{"formula": "V4AlC3 MAX phase", "xc": "MACE-MPA-0 (machine-learned potential)", "cell volume (Z = 2) [Å³]": 166.5}
{"formula": "Pb2AlTaO6", "sg": "Fm-3m, cubic", "xc": "PBE", "cell volume [Å³]": 496.2, "number of formula units Z": 4}
{"formula": "C10H4S4", "sg": "C2221", "xc": "r²SCAN+rVV10", "cell volume [Å³]": 931.7, "number of atoms in the cell": 72}
{"formula": "InAgO", "sg": "P4/mmm, tetragonal", "xc": "PBEsol", "cell volume (3 atoms) [Å³]": 50.97}
{"formula": "La2AlSe5", "sg": "Pmc2_1, orthorhombic", "xc": "r²SCAN+rVV10", "cell volume (Z = 2) [Å³]": 415.8, "volume per atom [Å³]": 25.99}
{"formula": "La2MgCo", "sg": "Pnma, orthorhombic", "xc": "r²SCAN", "cell volume [Å³]": 416.3, "number of atoms in the cell": 16}
{"formula": "KInF3", "sg": "R-3, rhombohedral", "xc": "SevenNet-l3i5 (machine-learned potential)", "cell volume (hexagonal axes, Z = 6) [Å³]": 584.2}
{"formula": "ScAlN2", "sg": "P2/m", "xc": "PET-OMat-S (machine-learned potential)", "cell volume [Å³]": 120.8, "number of formula units Z": 3}